Hf3Cu2Ag [Cmm2] by r2SCAN => average bond length from Ag to its 9 closest atoms 2.795 Å